Calculated properties

With r2SCAN shifted to the HSE06 gap, we obtain for Sr3Sc2MoO9 [C2/m] an energy at which direct absorption first reaches 1 per micrometre of 3.23 eV, a calculated onset energy in excess of the band gap E_g of 0.07 eV, an energy at which direct absorption first reaches 10 per micrometre of 3.58 eV, an absorption coefficient at 589 nm from direct transitions of 0.00 per μm and a maximum theoretical PV efficiency for a 0.5-micrometer-thick absorber (direct absorption only) of 2.7 %.
With r2SCAN shifted to the HSE06 gap, we obtain for HfSnGe2O7 [C2] an energy at which direct absorption first reaches 1 per micrometre of 4.11 eV, a calculated onset energy in excess of the band gap E_g of 0.05 eV, an energy at which direct absorption first reaches 10 per micrometre of 4.40 eV, an absorption coefficient at 589 nm from direct transitions of 0.00 per μm and a maximum theoretical PV efficiency for a 0.5-micrometer-thick absorber (direct absorption only) of 0.0 %.
With r2SCAN+rVV10 shifted to the HSE06 gap, we obtain for C11H11F3N2O3S [P-1] an energy at which direct absorption first reaches 1 per micrometre of 4.80 eV, a calculated onset energy in excess of the band gap E_g of 0.03 eV, an energy at which direct absorption first reaches 10 per micrometre of 4.81 eV, an absorption coefficient at 589 nm from direct transitions of 0.00 per μm and a maximum theoretical PV efficiency for a 0.5-micrometer-thick absorber (direct absorption only) of 0.0 %.
With r2SCAN shifted to the HSE06 gap, we obtain for Y2MoO6 [I4_1/acd] an energy at which direct absorption first reaches 1 per micrometre of 3.80 eV, a calculated onset energy in excess of the band gap E_g of 0.13 eV, an energy at which direct absorption first reaches 10 per micrometre of 4.65 eV, an absorption coefficient at 589 nm from direct transitions of 0.00 per μm and a maximum theoretical PV efficiency for a 0.5-micrometer-thick absorber (direct absorption only) of 0.2 %.
Calculations on Rb3BaMg2F9 [P-3m1] with r2SCAN shifted to the HSE06 gap yield an energy at which direct absorption first reaches 1 per micrometre of 8.48 eV, a calculated onset energy in excess of the band gap E_g of 0.24 eV, an energy at which direct absorption first reaches 10 per micrometre of 9.68 eV, an absorption coefficient at 589 nm from direct transitions of 0.00 per μm and a maximum theoretical PV efficiency for a 0.5-micrometer-thick absorber (direct absorption only) of 0.0 %.
With r2SCAN+rVV10 shifted to the HSE06 gap, we obtain for C13H14N4S [Pc] an energy at which direct absorption first reaches 1 per micrometre of 4.15 eV, a calculated onset energy in excess of the band gap E_g of 0.00 eV, an energy at which direct absorption first reaches 10 per micrometre of 4.16 eV, an absorption coefficient at 589 nm from direct transitions of 0.00 per μm and a maximum theoretical PV efficiency for a 0.5-micrometer-thick absorber (direct absorption only) of 0.0 %.
With r2SCAN shifted to the HSE06 gap + SOC, we obtain for PbIn2Br6 [R3] an energy at which direct absorption first reaches 1 per micrometre of 2.95 eV, a calculated onset energy in excess of the band gap E_g of 0.29 eV, an energy at which direct absorption first reaches 10 per micrometre of 3.84 eV, an absorption coefficient at 589 nm from direct transitions of 0.00 per μm and a maximum theoretical PV efficiency for a 0.5-micrometer-thick absorber (direct absorption only) of 4.7 %.
Calculations on BiOF [Pnma] with r2SCAN shifted to the HSE06 gap yield an energy at which direct absorption first reaches 1 per micrometre of 4.56 eV, a calculated onset energy in excess of the band gap E_g of 0.17 eV, an energy at which direct absorption first reaches 10 per micrometre of 5.29 eV, an absorption coefficient at 589 nm from direct transitions of 0.00 per μm and a maximum theoretical PV efficiency for a 0.5-micrometer-thick absorber (direct absorption only) of 0.0 %.
Calculations on Mn2Sb3O6Cl [P2/c] with r2SCAN+U+rVV10 shifted to the HSE06 gap yield an energy at which direct absorption first reaches 1 per micrometre of 3.72 eV, a calculated onset energy in excess of the band gap E_g of 0.47 eV, an energy at which direct absorption first reaches 10 per micrometre of 4.27 eV, an absorption coefficient at 589 nm from direct transitions of 0.00 per μm and a maximum theoretical PV efficiency for a 0.5-micrometer-thick absorber (direct absorption only) of 0.8 %.
Calculations on Rb3CdZn2F9 [P-3m1] with r2SCAN shifted to the HSE06 gap yield an energy at which direct absorption first reaches 1 per micrometre of 7.52 eV, a calculated onset energy in excess of the band gap E_g of 1.65 eV, an energy at which direct absorption first reaches 10 per micrometre of 7.85 eV, an absorption coefficient at 589 nm from direct transitions of 0.00 per μm and a maximum theoretical PV efficiency for a 0.5-micrometer-thick absorber (direct absorption only) of 0.0 %.
With r2SCAN shifted to the HSE06 gap, we obtain for CsCa2Cr2H11 [I4/mmm] an energy at which direct absorption first reaches 1 per micrometre of 4.80 eV, a calculated onset energy in excess of the band gap E_g of 0.41 eV, an energy at which direct absorption first reaches 10 per micrometre of 4.90 eV, an absorption coefficient at 589 nm from direct transitions of 0.00 per μm and a maximum theoretical PV efficiency for a 0.5-micrometer-thick absorber (direct absorption only) of 0.0 %.
Calculations on NaTa(BO3)2 [R-3] with r2SCAN shifted to the HSE06 gap yield an energy at which direct absorption first reaches 1 per micrometre of 6.03 eV, a calculated onset energy in excess of the band gap E_g of 0.34 eV, an energy at which direct absorption first reaches 10 per micrometre of 6.06 eV, an absorption coefficient at 589 nm from direct transitions of 0.00 per μm and a maximum theoretical PV efficiency for a 0.5-micrometer-thick absorber (direct absorption only) of 0.0 %.
Calculations on Na3P3O9·6H2O [P-1] with r2SCAN+rVV10 shifted to the HSE06 gap yield an energy at which direct absorption first reaches 1 per micrometre of 7.58 eV, a calculated onset energy in excess of the band gap E_g of 0.47 eV, an energy at which direct absorption first reaches 10 per micrometre of 9.05 eV, an absorption coefficient at 589 nm from direct transitions of 0.00 per μm and a maximum theoretical PV efficiency for a 0.5-micrometer-thick absorber (direct absorption only) of 0.0 %.
With r2SCAN shifted to the HSE06 gap, we obtain for BaSr2(AsO4)2 [R-3m] an energy at which direct absorption first reaches 1 per micrometre of 6.33 eV, a calculated onset energy in excess of the band gap E_g of 0.23 eV, an energy at which direct absorption first reaches 10 per micrometre of 6.98 eV, an absorption coefficient at 589 nm from direct transitions of 0.00 per μm and a maximum theoretical PV efficiency for a 0.5-micrometer-thick absorber (direct absorption only) of 0.0 %.
Calculations on RaLa2Cr2TiO9 [Cmmm] with r2SCAN+U shifted to the HSE06 gap yield an energy at which direct absorption first reaches 1 per micrometre of 3.49 eV, a calculated onset energy in excess of the band gap E_g of 0.04 eV, an energy at which direct absorption first reaches 10 per micrometre of 3.95 eV, an absorption coefficient at 589 nm from direct transitions of 0.00 per μm and a maximum theoretical PV efficiency for a 0.5-micrometer-thick absorber (direct absorption only) of 1.3 %.
With r2SCAN+U shifted to the HSE06 gap, we obtain for PbUF6 [Cmme] an energy at which direct absorption first reaches 1 per micrometre of 3.42 eV, a calculated onset energy in excess of the band gap E_g of 0.05 eV, an energy at which direct absorption first reaches 10 per micrometre of 6.38 eV, an absorption coefficient at 589 nm from direct transitions of 0.00 per μm and a maximum theoretical PV efficiency for a 0.5-micrometer-thick absorber (direct absorption only) of 0.6 %.
Calculations on Ba3Sr4(BO3)3F5 [P6_3mc] with r2SCAN shifted to the HSE06 gap yield an energy at which direct absorption first reaches 1 per micrometre of 6.66 eV, a calculated onset energy in excess of the band gap E_g of 0.47 eV, an energy at which direct absorption first reaches 10 per micrometre of 7.37 eV, an absorption coefficient at 589 nm from direct transitions of 0.00 per μm and a maximum theoretical PV efficiency for a 0.5-micrometer-thick absorber (direct absorption only) of 0.0 %.
With r2SCAN+rVV10 shifted to the HSE06 gap, we obtain for C8H12S2 [Cmce] an energy at which direct absorption first reaches 1 per micrometre of 4.86 eV, a calculated onset energy in excess of the band gap E_g of 0.58 eV, an energy at which direct absorption first reaches 10 per micrometre of 5.07 eV, an absorption coefficient at 589 nm from direct transitions of 0.00 per μm and a maximum theoretical PV efficiency for a 0.5-micrometer-thick absorber (direct absorption only) of 0.0 %.
Calculations on BaAlH5 [Pna2_1] with r2SCAN shifted to the HSE06 gap yield an energy at which direct absorption first reaches 1 per micrometre of 3.86 eV, a calculated onset energy in excess of the band gap E_g of 0.21 eV, an energy at which direct absorption first reaches 10 per micrometre of 4.64 eV, an absorption coefficient at 589 nm from direct transitions of 0.00 per μm and a maximum theoretical PV efficiency for a 0.5-micrometer-thick absorber (direct absorption only) of 0.2 %.
With r2SCAN+U shifted to the HSE06 gap, we obtain for K2CoF5 [Pmmm] an energy at which direct absorption first reaches 1 per micrometre of 4.79 eV, a calculated onset energy in excess of the band gap E_g of 0.73 eV, an energy at which direct absorption first reaches 10 per micrometre of 4.83 eV, an absorption coefficient at 589 nm from direct transitions of 0.00 per μm and a maximum theoretical PV efficiency for a 0.5-micrometer-thick absorber (direct absorption only) of 0.0 %.
With r2SCAN+rVV10 shifted to the HSE06 gap, we obtain for RbLiTiCl6 [P312] an energy at which direct absorption first reaches 1 per micrometre of 3.70 eV, a calculated onset energy in excess of the band gap E_g of 0.02 eV, an energy at which direct absorption first reaches 10 per micrometre of 3.78 eV, an absorption coefficient at 589 nm from direct transitions of 0.00 per μm and a maximum theoretical PV efficiency for a 0.5-micrometer-thick absorber (direct absorption only) of 0.6 %.
Calculations on Cr3(PO4)2 [P-1] with r2SCAN+U shifted to the HSE06 gap yield an energy at which direct absorption first reaches 1 per micrometre of 4.51 eV, a calculated onset energy in excess of the band gap E_g of 0.17 eV, an energy at which direct absorption first reaches 10 per micrometre of 6.38 eV, an absorption coefficient at 589 nm from direct transitions of 0.00 per μm and a maximum theoretical PV efficiency for a 0.5-micrometer-thick absorber (direct absorption only) of 0.0 %.
With r2SCAN+U shifted to the HSE06 gap, we obtain for KVMoF6 [P312] an energy at which direct absorption first reaches 1 per micrometre of 3.80 eV, a calculated onset energy in excess of the band gap E_g of 0.28 eV, an energy at which direct absorption first reaches 10 per micrometre of 3.85 eV, an absorption coefficient at 589 nm from direct transitions of 0.00 per μm and a maximum theoretical PV efficiency for a 0.5-micrometer-thick absorber (direct absorption only) of 0.3 %.
Calculations on C5H10F2N2 [C2/c] with r2SCAN+rVV10 shifted to the HSE06 gap yield an energy at which direct absorption first reaches 1 per micrometre of 6.97 eV, a calculated onset energy in excess of the band gap E_g of 0.17 eV, an energy at which direct absorption first reaches 10 per micrometre of 7.77 eV, an absorption coefficient at 589 nm from direct transitions of 0.00 per μm and a maximum theoretical PV efficiency for a 0.5-micrometer-thick absorber (direct absorption only) of 0.0 %.
With r2SCAN+rVV10 shifted to the HSE06 gap, we obtain for C16H16ClNO3 [P21] an energy at which direct absorption first reaches 1 per micrometre of 3.37 eV, a calculated onset energy in excess of the band gap E_g of 0.01 eV, an energy at which direct absorption first reaches 10 per micrometre of 3.37 eV, an absorption coefficient at 589 nm from direct transitions of 0.00 per μm and a maximum theoretical PV efficiency for a 0.5-micrometer-thick absorber (direct absorption only) of 1.8 %.
Calculations on CsScH2As2O8 [P-1] with r2SCAN shifted to the HSE06 gap yield an energy at which direct absorption first reaches 1 per micrometre of 6.55 eV, a calculated onset energy in excess of the band gap E_g of 0.45 eV, an energy at which direct absorption first reaches 10 per micrometre of 6.93 eV, an absorption coefficient at 589 nm from direct transitions of 0.00 per μm and a maximum theoretical PV efficiency for a 0.5-micrometer-thick absorber (direct absorption only) of 0.0 %.
With r2SCAN shifted to the HSE06 gap, we obtain for K3Er2TmO6 [C2/m] (remark: 4f levels left out) an energy at which direct absorption first reaches 1 per micrometre of 5.75 eV, a calculated onset energy in excess of the band gap E_g of 0.09 eV, an energy at which direct absorption first reaches 10 per micrometre of 5.94 eV, an absorption coefficient at 589 nm from direct transitions of 0.00 per μm and a maximum theoretical PV efficiency for a 0.5-micrometer-thick absorber (direct absorption only) of 0.0 %.
With r2SCAN+rVV10 shifted to the HSE06 gap, we obtain for C14H14Cl2Sn [C2/c] an energy at which direct absorption first reaches 1 per micrometre of 3.89 eV, a calculated onset energy in excess of the band gap E_g of 0.16 eV, an energy at which direct absorption first reaches 10 per micrometre of 3.99 eV, an absorption coefficient at 589 nm from direct transitions of 0.00 per μm and a maximum theoretical PV efficiency for a 0.5-micrometer-thick absorber (direct absorption only) of 0.1 %.
Calculations on KAgLa2Br8 [P2/m] with r2SCAN+rVV10 shifted to the HSE06 gap yield an energy at which direct absorption first reaches 1 per micrometre of 4.13 eV, a calculated onset energy in excess of the band gap E_g of 0.33 eV, an energy at which direct absorption first reaches 10 per micrometre of 5.11 eV, an absorption coefficient at 589 nm from direct transitions of 0.00 per μm and a maximum theoretical PV efficiency for a 0.5-micrometer-thick absorber (direct absorption only) of 0.0 %.
Calculations on GdNpO5 [C2/c] with r2SCAN shifted to the HSE06 gap yield an energy at which direct absorption first reaches 1 per micrometre of 3.23 eV, a calculated onset energy in excess of the band gap E_g of 0.23 eV, an energy at which direct absorption first reaches 10 per micrometre of 3.96 eV, an absorption coefficient at 589 nm from direct transitions of 0.00 per μm and a maximum theoretical PV efficiency for a 0.5-micrometer-thick absorber (direct absorption only) of 2.7 %.
Calculations on Cs3LaSb2O6 [P-3m1] with r2SCAN shifted to the HSE06 gap yield an energy at which direct absorption first reaches 1 per micrometre of 4.07 eV, a calculated onset energy in excess of the band gap E_g of 0.02 eV, an energy at which direct absorption first reaches 10 per micrometre of 4.24 eV, an absorption coefficient at 589 nm from direct transitions of 0.00 per μm and a maximum theoretical PV efficiency for a 0.5-micrometer-thick absorber (direct absorption only) of 0.0 %.
With r2SCAN+U shifted to the HSE06 gap, we obtain for MgNi2F6 [P-31m] an energy at which direct absorption first reaches 1 per micrometre of 6.41 eV, a calculated onset energy in excess of the band gap E_g of 0.01 eV, an energy at which direct absorption first reaches 10 per micrometre of 8.13 eV, an absorption coefficient at 589 nm from direct transitions of 0.00 per μm and a maximum theoretical PV efficiency for a 0.5-micrometer-thick absorber (direct absorption only) of 0.0 %.